When Se2Br2 in P21/c, no. 14 is calculated with DFT-HSE06, the theoretical band gap is 2.53 eV. When EuSe (Fm-3m) is measured, the zone-centre TO phonon is 134 cm⁻¹ (cubic, 2 K, IR measurement). When rock salt EuSe is calculated with DFT-PBE (remark: without LO-TO splitting), the highest Γ-point phonon frequency is 133 cm-1. We ran DFT-r2SCAN on TbFe2Al in P-3m1, no. 164 and found that its formation energy per atom is -0.18 eV per atom. When Li3MnCr2Se6 in C2/m, no. 12 is calculated with DFT-HSE06, the theoretical bandgap Eg for a single spin orientation is 2.51 eV. When ZrW2(111) on a hexagonal BN(0001) substrate is calculated with r²SCAN+rVV10 (remark: this method failed a lab check: work of separation), the work of interfacial separation is 0.65 J/m^2. When CdIn4P4Se in R3m is calculated with Boltzmann equation in r²SCAN, the fraction of the phonon thermal conductivity carried by interband tunneling at 300 K (r2SCAN BTE) is 0.54 %, the ratio of largest to smallest principal lattice thermal conductivity at 300 K from the phonon Boltzmann equation at the r²SCAN level is 1.71, the r2SCAN BTE phonon thermal conductivity κph in the direction of poorest heat conduction at 300 K is 9.42 W m-1 K-1, the mean fractional phonon linewidth at T = 300 K from r²SCAN Boltzmann transport calculations is 0.74 % and the directionally averaged lattice contribution to the thermal conductivity at 300 K (DFT, r2SCAN) is 13.86 W m-1 K-1. We ran DFT-HSE06 on p-type transport in PrBi2O4Br in P4/mmm, no. 123 and found that its maximum power factor per unit relaxation time (PF/τ) at 300 K is 10 ×10¹⁰ W/(m K² s), its maximum power factor per unit relaxation time (PF/τ) at 600 K is 32 ×10¹⁰ W/(m K² s) and its maximum power factor per unit relaxation time (PF/τ) at 900 K is 51 ×10¹⁰ W/(m K² s). We ran DFT-HSE06 on SrCaPd2Sn4Si2 in C2, no. 5 and found that its electronic density of states near the Fermi level (within about 0.2 eV) is 0.291 states/eV per atom. When CuScTe2 in C2/m, no. 12 is calculated with r²SCAN+rVV10, the elastic modulus c11 is 88.4 GPa, the elastic modulus c12 is 39.3 GPa, the elastic modulus c13 is 28.9 GPa, the elastic modulus c22 is 98.8 GPa, the elastic modulus c23 is 26.3 GPa and the elastic modulus c33 is 78.8 GPa. We ran DFT-r2SCAN on the (100) face of Li2W4O8I3Br7 in P-1, no. 2 and found that its surface energy per unit area is 0.03 J/m^2. When ZrNbSn in I4/mmm (+3% biaxial strain in the (110) plane) is calculated with DFT-HSE06, the frequency of the lowest Γ-point optical mode (negative values denote imaginary frequencies) is 86.00 cm-1. We ran r²SCAN+rVV10 on La2BiSb in R-3m, no. 166 and found that its La–Sb nearest-neighbor distance is 3.27 Å and its La–Bi nearest-neighbor distance is 3.31 Å. When C4H8BNaO4 in C2/c, no. 15 is calculated with r²SCAN+rVV10, the highest lattice vibrational frequency is 3079 cm-1, the phonon band center is 1115 cm-1, the Debye temperature ΘD based on the mean phonon frequency ⟨ω⟩ is 2139 K, the width of the largest phonon bandgap is 1455 cm-1, the zero-point energy correction is 207.3 meV per atom and the specific heat cv at 298 K is 1.09 J g⁻¹ K⁻¹. When TaNbRh2Sn2 in Pm, no. 6 is calculated with DFT-r2SCAN, the E above hull is 0.0 meV per atom, the cohesive energy per atom is 5.85 eV per atom, the ρ is 10.19 g cm⁻³ and the energy of formation including the spin-orbit interaction is -0.551 eV per atom. When Ba2Au3InGa4 in P-4m2 is calculated with DFT-r2SCAN, the elastic modulus c11 is 106 GPa, the elastic modulus c12 is 32.9 GPa, the elastic modulus c13 is 54.0 GPa, the elastic modulus c33 is 91.2 GPa, the elastic modulus c44 is 35.4 GPa and the elastic modulus c66 is 18.2 GPa. When TaW7 in P4/mmm, no. 123 is calculated with DFT-HSE06, the theoretical band gap is 0.00 eV. When KTiTaO5 in Pnma, no. 62 is calculated with DFT-HSE06, the theoretical band gap is 4.77 eV. When K3RbCl8F4 in I4/mmm, no. 139 is calculated with DFT-r2SCAN (remark: doubtful), the harmonic mean of the directional hole effective masses is 2.186 m_e. We ran optPBE-vdW on TiCu2Al3 in Pm, no. 6 and found that its formation energy per atom is -0.23 eV per atom. When CsAuTe in Pmma, no. 51 is calculated with r²SCAN+rVV10, the average QTAIM charge of Cs is 0.78 e, the average QTAIM charge of Au is -0.34 e and the average QTAIM charge of Te is -0.44 e. When Ca4AgZn in P4/mmm, no. 123 is calculated with DFT-r2SCAN, the intensity reflection coefficient at 450 nm is 49 %, the intensity reflection coefficient at 550 nm is 75 %, the intensity reflection coefficient at 633 nm is 80 % and the intensity reflection coefficient at 650 nm is 80 %. We ran DFT-PBEsol on Sc4CoZnAlGa in R3m, no. 160 (periodic 1/1 multilayer) and found that its electronic density of states near the Fermi level (within about 0.4 eV) is 0.585 states/eV per atom, its spin polarization ratio near the Fermi energy is 6.13 % and its largest on-site spin moment is 0.864 μB. We ran r²SCAN + SOC on negative charge carriers (e⁻) in SrMg2O3 in Immm, no. 71 and found that its maximum power factor per unit relaxation time (PF/τ) at 300 K is 3.4 ×10¹⁰ W/(m K² s), its maximum power factor per unit relaxation time (PF/τ) at 600 K is 11 ×10¹⁰ W/(m K² s) and its maximum power factor per unit relaxation time (PF/τ) at 900 K is 22 ×10¹⁰ W/(m K² s). When RuHCl5 in C2/c is calculated with r²SCAN+rVV10, the E above hull is 30 meV per atom, the cohesive energy per atom is 2.94 eV per atom and the ρ is 3.16 g cm⁻³. We ran DFT-r2SCAN on FeNi in C2/m, no. 12 and found that its energy width ΔE of the hyperbolic window is 0.00 eV and its average imaginary part of the interband relative permittivity (800–2500 nm) is 24. We ran DFT-r2SCAN on Y8Si3PS4 in R-3m, no. 166 and found that its interband contribution to ε2 at 0.5 eV is 5.3, its interband contribution to ε2 at 0.75 eV is 6.9, its interband contribution to ε2 at 1 eV is 7.8, its interband contribution to ε2 at 1.25 eV is 11, its interband contribution to ε2 at 1.5 eV is 11 and its interband contribution to ε2 at 2 eV is 9.8. We ran r²SCAN+rVV10 on KNaCeBr6 in P42nm and found that its electron effective mass mn* (density of states) is 38 m_e, its conduction-band effective DOS at 300 K is 5.9e+21 cm⁻³, its energy separation to the next conduction band is 0.00 eV, its mh is 2.5 m_e, its density of states effective mass of holes is 2.3 m_e and its effective density of states in the valence band at 300 K is 8.6e+19 cm⁻³. We ran vdW-DF on Ti3Ru in Fm-3m (remark: doubtful: it includes the strain energy of another functional's geometry) and found that its formation energy per atom is -0.30 eV per atom. When SrNiF6 in R-3m, no. 166 is calculated with r²SCAN+U (remark: has imaginary modes; without LO-TO splitting), the highest Γ-point phonon frequency is 638 cm-1. When NbOBr2I in C2, no. 5 is calculated with MACE-MPA-0+D3(BJ) (machine-learned potential), the bulk elastic modulus is 18 GPa. We ran DFT-r2SCAN on a Ta2C/6H-SiC(000-1) Schottky contact and found that its energy per unit interface area is 1.33 J/m^2. When RbSrLaBr6 in P-31c, no. 163 is calculated with r²SCAN+rVV10, the average QTAIM charge of Rb is 0.87 e, the average QTAIM charge of Sr is 1.59 e, the average QTAIM charge of La is 2.03 e and the average QTAIM charge of Br is -0.75 e.